First-principles data

* CuGa2AsSe2 in I-4m2, #119, mobile electrons: HSE06 with spin–orbit coupling absolute Seebeck coefficient S(T = 900 K) at doping level N = 1e+18 cm⁻³ -348 μV/K, absolute Seebeck coefficient S(T = 900 K) at doping level N = 1e+19 cm⁻³ -175 μV/K, absolute Seebeck coefficient S(T = 900 K) at doping level N = 1e+20 cm⁻³ -100 μV/K
* BaZnSi3O8 in P-1, #2, holes in the valence band: HSE06 with spin–orbit coupling (remark: The holes are so heavy that they may hop rather than move in bands, which the calculation assumes) absolute Seebeck coefficient S(T = 900 K) at doping level N = 1e+18 cm⁻³ 832 μV/K, absolute Seebeck coefficient S(T = 900 K) at doping level N = 1e+19 cm⁻³ 634 μV/K, absolute Seebeck coefficient S(T = 900 K) at doping level N = 1e+20 cm⁻³ 435 μV/K, absolute Seebeck coefficient S(T = 900 K) at doping level N = 1e+21 cm⁻³ 236 μV/K
* AgAuTe in C2/m, #12, mobile electrons: r²SCAN with spin–orbit coupling (remark: The undoped crystal's own electrons and holes change the coefficient by 10 μV/K or more up to 10²⁰ per cm³ at 300 K, up to 10²⁰ at 600 K and up to 10²¹ at 900 K, and the second set's often at heavier doping and lower temperature too. Those values, of which some even have their sign reversed, hang on the overlap, and on giving electrons and holes the same relaxation time. r2SCAN can close a real gap. HSE06 gives these bands no gap) absolute Seebeck coefficient S(T = 900 K) at doping level N = 1e+18 cm⁻³ 19 μV/K, absolute Seebeck coefficient S(T = 900 K) at doping level N = 1e+19 cm⁻³ 19 μV/K, absolute Seebeck coefficient S(T = 900 K) at doping level N = 1e+20 cm⁻³ 16 μV/K, absolute Seebeck coefficient S(T = 900 K) at doping level N = 1e+21 cm⁻³ -16 μV/K
* Cu2ZnSnSe2S2 in Fmm2, #42, mobile electrons: HSE06 with spin–orbit coupling absolute Seebeck coefficient S(T = 900 K) at doping level N = 1e+18 cm⁻³ -399 μV/K, absolute Seebeck coefficient S(T = 900 K) at doping level N = 1e+19 cm⁻³ -232 μV/K, absolute Seebeck coefficient S(T = 900 K) at doping level N = 1e+20 cm⁻³ -129 μV/K
* Ga7BN8 in Cm, #8, holes in the valence band: HSE06 with spin–orbit coupling absolute Seebeck coefficient S(T = 900 K) at doping level N = 1e+18 cm⁻³ 771 μV/K, absolute Seebeck coefficient S(T = 900 K) at doping level N = 1e+19 cm⁻³ 573 μV/K, absolute Seebeck coefficient S(T = 900 K) at doping level N = 1e+20 cm⁻³ 376 μV/K, absolute Seebeck coefficient S(T = 900 K) at doping level N = 1e+21 cm⁻³ 189 μV/K
* Er(OH)2Cl in P21/m, #11, mobile electrons: r²SCAN with spin–orbit coupling absolute Seebeck coefficient S(T = 900 K) at doping level N = 1e+18 cm⁻³ -654 μV/K, absolute Seebeck coefficient S(T = 900 K) at doping level N = 1e+19 cm⁻³ -456 μV/K, absolute Seebeck coefficient S(T = 900 K) at doping level N = 1e+20 cm⁻³ -263 μV/K, absolute Seebeck coefficient S(T = 900 K) at doping level N = 1e+21 cm⁻³ -104 μV/K
* HgInAsSe in R3m, #160, mobile electrons: r²SCAN with spin–orbit coupling (remark: The undoped crystal's own electrons and holes change the coefficient by 10 μV/K or more up to 10¹⁸ per cm³ at 300 K, up to 10¹⁸ at 600 K and up to 10¹⁹ at 900 K, and the second set's often at heavier doping and lower temperature too. Those values hang on the gap, and on giving electrons and holes the same relaxation time. r2SCAN can close a real gap) absolute Seebeck coefficient S(T = 900 K) at doping level N = 1e+18 cm⁻³ -57 μV/K, absolute Seebeck coefficient S(T = 900 K) at doping level N = 1e+19 cm⁻³ -85 μV/K
* CoSbP in P21/c, #14, holes in the valence band: r²SCAN with spin–orbit coupling (remark: The undoped crystal's own electrons and holes change the coefficient by 10 μV/K or more up to 10¹⁸ per cm³ at 300 K, up to 10¹⁹ at 600 K and up to 10²⁰ at 900 K, and the second set's often at heavier doping and lower temperature too. Those values hang on the gap, and on giving electrons and holes the same relaxation time. r2SCAN usually makes a gap too narrow. HSE06 gives these bands a gap of 0.28 eV) absolute Seebeck coefficient S(T = 900 K) at doping level N = 1e+18 cm⁻³ 62 μV/K, absolute Seebeck coefficient S(T = 900 K) at doping level N = 1e+19 cm⁻³ 81 μV/K, absolute Seebeck coefficient S(T = 900 K) at doping level N = 1e+20 cm⁻³ 175 μV/K, absolute Seebeck coefficient S(T = 900 K) at doping level N = 1e+21 cm⁻³ 117 μV/K
* lanthanum triiodide in Cmcm, #63, mobile electrons: HSE06 with spin–orbit coupling absolute Seebeck coefficient S(T = 900 K) at doping level N = 1e+18 cm⁻³ -642 μV/K, absolute Seebeck coefficient S(T = 900 K) at doping level N = 1e+19 cm⁻³ -444 μV/K, absolute Seebeck coefficient S(T = 900 K) at doping level N = 1e+20 cm⁻³ -250 μV/K, absolute Seebeck coefficient S(T = 900 K) at doping level N = 1e+21 cm⁻³ -95 μV/K
* Y4Al4O11 in Pm, #6, holes in the valence band: r²SCAN with spin–orbit coupling absolute Seebeck coefficient S(T = 900 K) at doping level N = 1e+18 cm⁻³ 669 μV/K, absolute Seebeck coefficient S(T = 900 K) at doping level N = 1e+19 cm⁻³ 471 μV/K, absolute Seebeck coefficient S(T = 900 K) at doping level N = 1e+20 cm⁻³ 275 μV/K, absolute Seebeck coefficient S(T = 900 K) at doping level N = 1e+21 cm⁻³ 97 μV/K
* ordered Mg0.5Hg0.5S in R3m, #160, mobile electrons: r²SCAN with spin–orbit coupling absolute Seebeck coefficient S(T = 900 K) at doping level N = 1e+18 cm⁻³ -403 μV/K, absolute Seebeck coefficient S(T = 900 K) at doping level N = 1e+19 cm⁻³ -215 μV/K, absolute Seebeck coefficient S(T = 900 K) at doping level N = 1e+20 cm⁻³ -79 μV/K
* Li8CeO6 in R-3, #148, mobile electrons: r²SCAN with spin–orbit coupling (remark: The electrons are so heavy that they may hop rather than move in bands, which the calculation assumes) absolute Seebeck coefficient S(T = 900 K) at doping level N = 1e+18 cm⁻³ -876 μV/K, absolute Seebeck coefficient S(T = 900 K) at doping level N = 1e+19 cm⁻³ -678 μV/K, absolute Seebeck coefficient S(T = 900 K) at doping level N = 1e+20 cm⁻³ -480 μV/K, absolute Seebeck coefficient S(T = 900 K) at doping level N = 1e+21 cm⁻³ -282 μV/K
* Th2B2C3 in Pnnm, electrons: r²SCAN with spin–orbit coupling (remark: The undoped crystal's own electrons and holes change the coefficient by 10 μV/K or more up to 10²¹ per cm³ at 300 K, up to 10²¹ at 600 K and up to 10²¹ at 900 K, and the second set's often at heavier doping and lower temperature too. Those values hang on the overlap, and on giving electrons and holes the same relaxation time. r2SCAN can close a real gap. HSE06 gives these bands no gap) absolute Seebeck coefficient S(T = 900 K) at doping level N = 1e+18 cm⁻³ -33 μV/K, absolute Seebeck coefficient S(T = 900 K) at doping level N = 1e+19 cm⁻³ -33 μV/K, absolute Seebeck coefficient S(T = 900 K) at doping level N = 1e+20 cm⁻³ -34 μV/K, absolute Seebeck coefficient S(T = 900 K) at doping level N = 1e+21 cm⁻³ -35 μV/K
* tetragonal CsPb2Cl5, mobile electrons: r²SCAN with spin–orbit coupling absolute Seebeck coefficient S(T = 900 K) at doping level N = 1e+18 cm⁻³ -708 μV/K, absolute Seebeck coefficient S(T = 900 K) at doping level N = 1e+19 cm⁻³ -510 μV/K, absolute Seebeck coefficient S(T = 900 K) at doping level N = 1e+20 cm⁻³ -314 μV/K, absolute Seebeck coefficient S(T = 900 K) at doping level N = 1e+21 cm⁻³ -136 μV/K
* LaBiO4 in C2/c, #15, mobile electrons: r²SCAN with spin–orbit coupling absolute Seebeck coefficient S(T = 900 K) at doping level N = 1e+18 cm⁻³ -542 μV/K, absolute Seebeck coefficient S(T = 900 K) at doping level N = 1e+19 cm⁻³ -346 μV/K, absolute Seebeck coefficient S(T = 900 K) at doping level N = 1e+20 cm⁻³ -165 μV/K, absolute Seebeck coefficient S(T = 900 K) at doping level N = 1e+21 cm⁻³ -51 μV/K
* ErSeI in Pmmn, holes: r²SCAN with spin–orbit coupling absolute Seebeck coefficient S(T = 900 K) at doping level N = 1e+18 cm⁻³ 684 μV/K, absolute Seebeck coefficient S(T = 900 K) at doping level N = 1e+19 cm⁻³ 487 μV/K, absolute Seebeck coefficient S(T = 900 K) at doping level N = 1e+20 cm⁻³ 298 μV/K, absolute Seebeck coefficient S(T = 900 K) at doping level N = 1e+21 cm⁻³ 132 μV/K